Calculated properties

According to r2SCAN, Al₉CaNi (P6₃/mmc) has a vibrational entropy S_vib at T = 50 K of 16 J/(mol K), a vibrational entropy S_vib at T = 100 K of 72 J/(mol K), a vibrational entropy S_vib at T = 200 K of 194 J/(mol K), a vibrational entropy S_vib at T = 298 K of 287 J/(mol K), a vibrational entropy S_vib at T = 600 K of 468 J/(mol K) and a vibrational entropy S_vib at T = 1000 K of 605 J/(mol K). At the r2SCAN level, L10 iron palladium (FePd) shows a vibrational entropy S_vib at T = 50 K of 5.2 J/(mol K), a vibrational entropy S_vib at T = 100 K of 21.0 J/(mol K), a vibrational entropy S_vib at T = 200 K of 48.0 J/(mol K), a vibrational entropy S_vib at T = 298 K of 66.2 J/(mol K), a vibrational entropy S_vib at T = 600 K of 100.0 J/(mol K) and a vibrational entropy S_vib at T = 1000 K of 125.4 J/(mol K). At the r2SCAN level, CaMg₆O₈Zn (P4/mmm) shows a vibrational entropy S_vib at T = 50 K of 5 J/(mol K), a vibrational entropy S_vib at T = 100 K of 38 J/(mol K), a vibrational entropy S_vib at T = 200 K of 154 J/(mol K), a vibrational entropy S_vib at T = 298 K of 264 J/(mol K), a vibrational entropy S_vib at T = 600 K of 507 J/(mol K) and a vibrational entropy S_vib at T = 1000 K of 702 J/(mol K). At the r2SCAN level, Lu2Cu2O5 (Pna21) shows a vibrational entropy S_vib at T = 50 K of 17.1 J/(mol K), a vibrational entropy S_vib at T = 100 K of 56.7 J/(mol K), a vibrational entropy S_vib at T = 200 K of 135.9 J/(mol K), a vibrational entropy S_vib at T = 298 K of 202.5 J/(mol K), a vibrational entropy S_vib at T = 600 K of 342.0 J/(mol K) and a vibrational entropy S_vib at T = 1000 K of 452.7 J/(mol K). According to r2SCAN, LaP₂Rh₂ (P4/nmm) has a vibrational entropy S_vib at T = 50 K of 12.0 J/(mol K), a vibrational entropy S_vib at T = 100 K of 46.0 J/(mol K), a vibrational entropy S_vib at T = 200 K of 107.5 J/(mol K), a vibrational entropy S_vib at T = 298 K of 151.5 J/(mol K), a vibrational entropy S_vib at T = 600 K of 234.5 J/(mol K) and a vibrational entropy S_vib at T = 1000 K of 297.5 J/(mol K). According to r2SCAN, C-type terbium sesquioxide (Tb2O3) has a vibrational entropy S_vib at T = 50 K of 8.5 J/(mol K), a vibrational entropy S_vib at T = 100 K of 29.5 J/(mol K), a vibrational entropy S_vib at T = 200 K of 74.5 J/(mol K), a vibrational entropy S_vib at T = 298 K of 112.0 J/(mol K), a vibrational entropy S_vib at T = 600 K of 190.0 J/(mol K) and a vibrational entropy S_vib at T = 1000 K of 251.5 J/(mol K). According to r2SCAN, alpha-Ta2C (P-3m1) has a vibrational entropy S_vib at T = 50 K of 4.5 J/(mol K), a vibrational entropy S_vib at T = 100 K of 20.7 J/(mol K), a vibrational entropy S_vib at T = 200 K of 49.5 J/(mol K), a vibrational entropy S_vib at T = 298 K of 71.4 J/(mol K), a vibrational entropy S_vib at T = 600 K of 117.0 J/(mol K) and a vibrational entropy S_vib at T = 1000 K of 153.6 J/(mol K). Experimentally, Ta2C (P-3m1) has a standard entropy of 83.7 J/(mol K) (hexagonal, 298 K). According to r2SCAN+U, Sr2Mn2O5 (Pbam) has a vibrational entropy S_vib at T = 50 K of 9.9 J/(mol K), a vibrational entropy S_vib at T = 100 K of 45.0 J/(mol K), a vibrational entropy S_vib at T = 200 K of 125.1 J/(mol K), a vibrational entropy S_vib at T = 298 K of 191.7 J/(mol K), a vibrational entropy S_vib at T = 600 K of 331.2 J/(mol K) and a vibrational entropy S_vib at T = 1000 K of 441.9 J/(mol K). According to r2SCAN+rVV10, RbTbTe₃Zn (Cmcm) has a vibrational entropy S_vib at T = 50 K of 55.2 J/(mol K), a vibrational entropy S_vib at T = 100 K of 129.0 J/(mol K), a vibrational entropy S_vib at T = 200 K of 222.6 J/(mol K), a vibrational entropy S_vib at T = 298 K of 280.8 J/(mol K), a vibrational entropy S_vib at T = 600 K of 384.0 J/(mol K) and a vibrational entropy S_vib at T = 1000 K of 460.2 J/(mol K). At the r2SCAN+U level, InVF4 (C2/c) shows a vibrational entropy S_vib at T = 50 K of 24.0 J/(mol K), a vibrational entropy S_vib at T = 100 K of 61.8 J/(mol K), a vibrational entropy S_vib at T = 200 K of 126.6 J/(mol K), a vibrational entropy S_vib at T = 298 K of 175.2 J/(mol K), a vibrational entropy S_vib at T = 600 K of 271.2 J/(mol K) and a vibrational entropy S_vib at T = 1000 K of 346.2 J/(mol K). At the r2SCAN level, K₂O₁₉Si₈Zn₂ (C2) shows a vibrational entropy S_vib at T = 50 K of 46 J/(mol K), a vibrational entropy S_vib at T = 100 K of 152 J/(mol K), a vibrational entropy S_vib at T = 200 K of 363 J/(mol K), a vibrational entropy S_vib at T = 298 K of 539 J/(mol K), a vibrational entropy S_vib at T = 600 K of 952 J/(mol K) and a vibrational entropy S_vib at T = 1000 K of 1308 J/(mol K). According to r2SCAN+rVV10, C₈H₄CuN₄NiS₄ (P4₂/mmc) has a vibrational entropy S_vib at T = 50 K of 42 J/(mol K), a vibrational entropy S_vib at T = 100 K of 99 J/(mol K), a vibrational entropy S_vib at T = 200 K of 211 J/(mol K), a vibrational entropy S_vib at T = 298 K of 306 J/(mol K), a vibrational entropy S_vib at T = 600 K of 543 J/(mol K) and a vibrational entropy S_vib at T = 1000 K of 768 J/(mol K).